DFT results

## colquiriite-type LiSAF, conduction electrons
r2SCAN+SOC results
peak thermoelectric power factor per relaxation time at room temperature: 3.1 ×10¹⁰ W/(m K² s)
peak thermoelectric power factor per relaxation time at 900 K: 17 ×10¹⁰ W/(m K² s)

## AgGeNbO5 (C2/c, monoclinic), conduction electrons
HSE06+SOC results
highest power factor normalised by the relaxation time at room temperature with a Seebeck coefficient of magnitude no less than 100 microvolts per K: 8.2 ×10¹⁰ W/(m K² s)

## ZrP2O6F2 (P-3m1), electrons
HSE06+SOC results
peak thermoelectric power factor per relaxation time at room temperature: 8.3 ×10¹⁰ W/(m K² s)
peak thermoelectric power factor per relaxation time at 600 K: 17 ×10¹⁰ W/(m K² s)
peak thermoelectric power factor per relaxation time at 900 K: 28 ×10¹⁰ W/(m K² s)

## SrBeF4 (strontium fluoroberyllate) (P21/c, monoclinic), p-type conduction
HSE06+SOC results
remark: The holes are so heavy that they may hop rather than move in bands, which the calculation assumes
peak thermoelectric power factor per relaxation time at room temperature: 9.7 ×10¹⁰ W/(m K² s)
peak thermoelectric power factor per relaxation time at 600 K: 11 ×10¹⁰ W/(m K² s)
peak thermoelectric power factor per relaxation time at 900 K: 10 ×10¹⁰ W/(m K² s)

## orthorhombic barium carbonate (Pnma, orthorhombic), conduction electrons
HSE06+SOC results
peak thermoelectric power factor per relaxation time at 600 K: 11 ×10¹⁰ W/(m K² s)
peak thermoelectric power factor per relaxation time at 900 K: 19 ×10¹⁰ W/(m K² s)

## FeSr2H6 (Fm-3m, cubic), conduction electrons
HSE06+SOC results
peak thermoelectric power factor per relaxation time at room temperature: 19 ×10¹⁰ W/(m K² s)
peak thermoelectric power factor per relaxation time at 600 K: 47 ×10¹⁰ W/(m K² s)
peak thermoelectric power factor per relaxation time at 900 K: 66 ×10¹⁰ W/(m K² s)

## pyrochlore bismuth stannate, conduction electrons
r2SCAN+SOC results
highest power factor normalised by the relaxation time at room temperature with a Seebeck coefficient of magnitude no less than 100 microvolts per K: 2.8 ×10¹⁰ W/(m K² s)

## NiTa2Se7 (C2/m, monoclinic), p-type conduction
r2SCAN+SOC results
remark: The undoped crystal's own electrons and holes change the coefficient by 10 μV/K or more up to 10²⁰ per cm³ at 300 K, up to 10²¹ at 600 K and up to 10²¹ at 900 K, and the second set's often at heavier doping and lower temperature too. Those values, of which some even have their sign reversed, hang on the overlap, and on giving electrons and holes the same relaxation time. r2SCAN can close a real gap. HSE06 gives these bands no gap
peak thermoelectric power factor per relaxation time at room temperature: 2.0 ×10¹⁰ W/(m K² s)
peak thermoelectric power factor per relaxation time at 600 K: 4.6 ×10¹⁰ W/(m K² s)
peak thermoelectric power factor per relaxation time at 900 K: 6.2 ×10¹⁰ W/(m K² s)